First-principles data

rhombohedral F6RhSc in No. 148 was studied in r2SCAN, where its rms displacement at 298 K (Sc, c) equals 0.074 Å, its rms displacement at 298 K (Sc, perpendicular to c) equals 0.079 Å, its rms displacement at 298 K (Rh, c) equals 0.067 Å, its rms displacement at 298 K (Rh, perpendicular to c) equals 0.072 Å, its rms displacement at 298 K (F, c) equals 0.113 Å and its rms displacement at 298 K (F, perpendicular to c) equals 0.108 Å. Within r2SCAN, orthorhombic H10Mg3Rb4 in No. 64 is found to have a rms displacement at 298 K (H, a) of 0.181 Å, a rms displacement at 298 K (H, b) of 0.178 Å and a rms displacement at 298 K (H, c) of 0.189 Å. tetragonal AgInTe4Zn2 in No. 121 was studied in r2SCAN+rVV10, where its rms displacement at 298 K (Ag, c) equals 0.153 Å, its rms displacement at 298 K (Ag, perpendicular to c) equals 0.161 Å, its rms displacement at 298 K (Zn, c) equals 0.136 Å, its rms displacement at 298 K (Zn, perpendicular to c) equals 0.135 Å, its rms displacement at 298 K (In, c) equals 0.117 Å and its rms displacement at 298 K (In, perpendicular to c) equals 0.127 Å. monoclinic K2O7Pu2 in No. 15 was studied in r2SCAN, where its rms displacement at 298 K (K, a) equals 0.135 Å, its rms displacement at 298 K (K, b) equals 0.155 Å, its rms displacement at 298 K (K, c) equals 0.122 Å, its rms displacement at 298 K (Pu, a) equals 0.071 Å, its rms displacement at 298 K (Pu, b) equals 0.078 Å and its rms displacement at 298 K (Pu, c) equals 0.067 Å. La5Sn2O12 in C2/m was studied in r2SCAN, where its rms displacement at 298 K (O, a) equals 0.088 Å, its rms displacement at 298 K (O, b) equals 0.084 Å and its rms displacement at 298 K (O, c) equals 0.088 Å. Within r2SCAN+U, monoclinic CrFeO6Y2 in No. 14 is found to have a rms displacement at 298 K (Cr, a) of 0.055 Å, a rms displacement at 298 K (Cr, b) of 0.054 Å, a rms displacement at 298 K (Cr, c) of 0.054 Å, a rms displacement at 298 K (O, a) of 0.073 Å, a rms displacement at 298 K (O, b) of 0.071 Å and a rms displacement at 298 K (O, c) of 0.074 Å. monoclinic AgInO8W2 in No. 13 was studied in r2SCAN, where its rms displacement at 298 K (Ag, a) equals 0.091 Å, its rms displacement at 298 K (Ag, b) equals 0.127 Å, its rms displacement at 298 K (Ag, c) equals 0.120 Å, its rms displacement at 298 K (In, a) equals 0.075 Å, its rms displacement at 298 K (In, b) equals 0.079 Å and its rms displacement at 298 K (In, c) equals 0.070 Å. orthorhombic CuIrS4Si in No. 74 was studied in r2SCAN, where its rms displacement at 298 K (Si, a) equals 0.069 Å, its rms displacement at 298 K (Si, b) equals 0.077 Å, its rms displacement at 298 K (Si, c) equals 0.064 Å, its rms displacement at 298 K (S, a) equals 0.066 Å, its rms displacement at 298 K (S, b) equals 0.065 Å and its rms displacement at 298 K (S, c) equals 0.064 Å. CdBeS2 in I-42d was studied in r2SCAN, where its rms displacement at 298 K (Cd, c) equals 0.117 Å, its rms displacement at 298 K (Cd, perpendicular to c) equals 0.103 Å, its rms displacement at 298 K (Be, c) equals 0.097 Å, its rms displacement at 298 K (Be, perpendicular to c) equals 0.096 Å, its rms displacement at 298 K (S, c) equals 0.091 Å and its rms displacement at 298 K (S, perpendicular to c) equals 0.086 Å. Within r2SCAN, Sr2ScGaO5 in Ima2 is found to have a rms displacement at 298 K (Ga, a) of 0.062 Å, a rms displacement at 298 K (Ga, b) of 0.070 Å, a rms displacement at 298 K (Ga, c) of 0.073 Å, a rms displacement at 298 K (O, a) of 0.088 Å, a rms displacement at 298 K (O, b) of 0.086 Å and a rms displacement at 298 K (O, c) of 0.099 Å. tetragonal La2MgNi2 in No. 127 was studied in r2SCAN, where its rms displacement at 298 K (La, c) equals 0.106 Å, its rms displacement at 298 K (La, perpendicular to c) equals 0.111 Å, its rms displacement at 298 K (Mg, c) equals 0.127 Å, its rms displacement at 298 K (Mg, perpendicular to c) equals 0.123 Å, its rms displacement at 298 K (Ni, c) equals 0.132 Å and its rms displacement at 298 K (Ni, perpendicular to c) equals 0.154 Å. monoclinic EuPSe3 in No. 14 was studied in r2SCAN+rVV10, where its rms displacement at 298 K (Se, a) equals 0.118 Å, its rms displacement at 298 K (Se, b) equals 0.118 Å and its rms displacement at 298 K (Se, c) equals 0.111 Å.